SrYPt2Sb2 (#164) | DFT-r2SCAN | r2SCAN resistivity of a square wire of width 8 nm at 300 K 37.1 μΩ cm
NaSn (#123) | DFT-r2SCAN | r2SCAN resistivity of a square wire of width 8 nm at 300 K 20.8 μΩ cm
Li2SnGe (I4/mmm) | DFT-r2SCAN | r2SCAN resistivity of a square wire of width 8 nm at 300 K 18.3 μΩ cm
NiAl5 (#140) | DFT-r2SCAN | r2SCAN resistivity of a square wire of width 8 nm at 300 K 20.9 μΩ cm
LiZr3N4 (Pm-3m) | DFT-r2SCAN | r2SCAN resistivity of a square wire of width 8 nm at 300 K 31.3 μΩ cm
LaSiH (#63) | DFT-r2SCAN | r2SCAN resistivity of a square wire of width 8 nm at 300 K 51.8 μΩ cm
selenospinel CuRh2Se4 | DFT-r2SCAN | r2SCAN resistivity of a square wire of width 8 nm at 300 K 240.9 μΩ cm
BaIr2B2 (#139) | DFT-r2SCAN | r2SCAN resistivity of a square wire of width 8 nm at 300 K 43.3 μΩ cm
MgCuGe (#129) | DFT-r2SCAN | r2SCAN resistivity of a square wire of width 8 nm at 300 K 20.1 μΩ cm
NiBi2 (#225) | DFT-r2SCAN | r2SCAN resistivity of a square wire of width 8 nm at 300 K 23.3 μΩ cm
La3SiBr3 (#221) | DFT-r2SCAN | r2SCAN resistivity of a square wire of width 8 nm at 300 K 68.6 μΩ cm
TiBe2B2 (#164) | DFT-r2SCAN | r2SCAN resistivity of a square wire of width 8 nm at 300 K 18.5 μΩ cm
rock-salt SnAs | DFT-r2SCAN | r2SCAN resistivity of a square wire of width 8 nm at 300 K 15.9 μΩ cm
NiPtBe2 (#225) | DFT-r2SCAN | r2SCAN resistivity of a square wire of width 8 nm at 300 K 22.2 μΩ cm
BaPtN (#131) | DFT-r2SCAN | r2SCAN resistivity of a square wire of width 8 nm at 300 K 6.5 μΩ cm
LaOs2SiP (#107) | DFT-r2SCAN | r2SCAN resistivity of a square wire of width 8 nm at 300 K 24.3 μΩ cm
C15 YRh2 | DFT-r2SCAN | r2SCAN resistivity of a square wire of width 8 nm at 300 K 44.9 μΩ cm
Ni3CdInS2 (#166) | DFT-r2SCAN | r2SCAN resistivity of a square wire of width 8 nm at 300 K 26.3 μΩ cm
cubic perovskite CaNiH3 | DFT-r2SCAN | r2SCAN resistivity of a square wire of width 8 nm at 300 K 5.9 μΩ cm
Nb2ReTc (Fm-3m) | DFT-r2SCAN | r2SCAN resistivity of a square wire of width 8 nm at 300 K 21.1 μΩ cm
ScPdAu3 (#8) | DFT-r2SCAN | r2SCAN resistivity of a square wire of width 8 nm at 300 K 24.8 μΩ cm
BaCo2Al9 (P6/mmm) | DFT-r2SCAN | r2SCAN resistivity of a square wire of width 8 nm at 300 K 25.2 μΩ cm
Li2MgPb (Fm-3m) | DFT-r2SCAN | r2SCAN resistivity of a square wire of width 8 nm at 300 K 36.5 μΩ cm
PdRhO2 (#166) | DFT-r2SCAN | r2SCAN resistivity of a square wire of width 8 nm at 300 K 15.6 μΩ cm
CaRu2Al2B (P4/mmm) | DFT-r2SCAN | r2SCAN resistivity of a square wire of width 8 nm at 300 K 34.9 μΩ cm
MgPt4AlSi (#123) | DFT-r2SCAN | r2SCAN resistivity of a square wire of width 8 nm at 300 K 12.4 μΩ cm
YAl2Si2 (#164) | DFT-r2SCAN | r2SCAN resistivity of a square wire of width 8 nm at 300 K 20.3 μΩ cm
BaPtSb (#187) | DFT-r2SCAN | r2SCAN resistivity of a square wire of width 8 nm at 300 K 41.2 μΩ cm
YbNi2GeP (I4mm) | DFT-r2SCAN | r2SCAN resistivity of a square wire of width 8 nm at 300 K 21.2 μΩ cm
rock-salt ThC (Fm-3m) | DFT-r2SCAN | r2SCAN resistivity of a square wire of width 8 nm at 300 K 76.7 μΩ cm
Sr3Al2Ge2 (#71) | DFT-r2SCAN | r2SCAN resistivity of a square wire of width 8 nm at 300 K 56.5 μΩ cm
La3Ti2N6 (#139) | DFT-r2SCAN | r2SCAN resistivity of a square wire of width 8 nm at 300 K 57.5 μΩ cm